With DFT-r2SCAN, we obtain for Ni2In-type MnPtGa a lattice vibrational entropy at 50 K of 15.0 J/(mol K), a lattice vibrational entropy at 100 K of 42.9 J/(mol K), a lattice vibrational entropy at 200 K of 85.2 J/(mol K), a lattice vibrational entropy at 298 K of 113.1 J/(mol K), a lattice vibrational entropy at 600 K of 164.1 J/(mol K) and a lattice vibrational entropy at 1000 K of 201.9 J/(mol K).

With DFT-r2SCAN, we obtain for intermetallic ScMnCu4Zn2 (space group P4/mmm) an E_hull of 72 meV per atom, an E_coh per atom of 3.37 eV atom⁻¹, a density of states at the Fermi level of 0.43 per eV per atom, a Sommerfeld parameter γ from the bare DOS at EF of 8.16 mJ/(mol K²) and a density ρ of 7.39 g/cc.

Calculations on Zr3RhPt2In2Al (space group Amm2) with DFT-r2SCAN yield an E_hull of 2 meV per atom, an E_coh per atom of 5.64 eV atom⁻¹, a density of states at the Fermi level of 0.38 per eV per atom, a Sommerfeld parameter γ from the bare DOS at EF of 8.10 mJ/(mol K²), a density ρ of 10.06 g/cc and a formation energy E_f calculated with spin–orbit coupling (SOC) of -0.950 eV atom⁻¹.

With r2SCAN+rVV10, we obtain for amorphous Si0.65P0.15Ca0.1Y0.1O1.925 (remark: a learned potential made the glass) a lattice vibrational entropy at 300 K of 1.89 k_B per atom and a zero-point energy of 97.9 meV per atom.

With PBEsol+DMFT, we obtain for TiNiGe4 (titanium nickel germanide) (space group F222) a γel of 8.274 mJ/(mol K²).

Measurements on Nb3Al (Pm-3n) find a Sommerfeld coefficient of 30.128 mJ/(mol K²) (solid-state reacted high-purity powder, annealed at 700 C). Calculations on A15 triniobium aluminide (Nb3Al) (space group Pm-3n) with PBEsol+DMFT yield a γel of 19.036 mJ/(mol K²).

With first-order quasi-harmonic phonons in HSE06 (with r2SCAN's k-mesh correction), we obtain for ordered Ga0.5Al0.5N (space group P3m1) a HSE06 bulk modulus (Reuss average) at 300 K of 200.6 GPa, a HSE06 mean CLTE, 300 K to 1000 K of 4.9 ppm/°C, a coefficient of linear thermal expansion αL at 300 K, averaged over directions (HSE06 hybrid functional) of 3.2 ppm/°C, an average Grüneisen parameter at 300 K (HSE06) of 0.80, a HSE06 isobaric heat capacity at 300 K of 32.6 J/(mol K) and a HSE06 thermal pressure coefficient at 300 K of 1.96 MPa/K.

Calculations on Cu2ZnSnSe3S (space group P1) with DFT-r2SCAN yield a lattice vibrational entropy at 50 K of 40.8 J/(mol K), a lattice vibrational entropy at 100 K of 111.2 J/(mol K), a lattice vibrational entropy at 200 K of 220.0 J/(mol K), a lattice vibrational entropy at 298 K of 293.6 J/(mol K), a lattice vibrational entropy at 600 K of 428.8 J/(mol K) and a lattice vibrational entropy at 1000 K of 529.6 J/(mol K).

With PBEsol+DMFT, we obtain for intermetallic TiAuAl (space group Cmcm) a γel of 12.897 mJ/(mol K²).

With DFT-r2SCAN, we obtain for Mg2Pd21P6 (space group Fm-3m) an E_hull of 2 meV per atom, an E_coh per atom of 4.35 eV atom⁻¹, a density of states at the Fermi level of 0.28 per eV per atom, a Sommerfeld parameter γ from the bare DOS at EF of 19.4 mJ/(mol K²) and a density ρ of 9.48 g/cc.

With PET-OMAD-S (machine-learned potential), we obtain for SrCuP (strontium copper phosphide) (space group P-6m2) a lowest zone-centre optic mode frequency (negative when imaginary) of 131.4 1/cm, an average linear CTE at 300 K of 9.935 ppm/°C, a basal-plane linear expansion coefficient α⊥ at 300 K of 14.89 ppm/°C, a linear thermal expansion coefficient parallel to the c axis at 300 K of 0.023 ppm/°C, a thermodynamic Grüneisen parameter γth at 300 K of 1.030 and a heat capacity Cp at 300 K of 70.86 J/(mol K).

Calculations on intermetallic Co6GaAl5 (space group Cmmm) with DFT-r2SCAN yield a lattice vibrational entropy at 50 K of 6 J/(mol K), a lattice vibrational entropy at 100 K of 48 J/(mol K), a lattice vibrational entropy at 200 K of 163 J/(mol K), a lattice vibrational entropy at 298 K of 260 J/(mol K), a lattice vibrational entropy at 600 K of 454 J/(mol K) and a lattice vibrational entropy at 1000 K of 602 J/(mol K).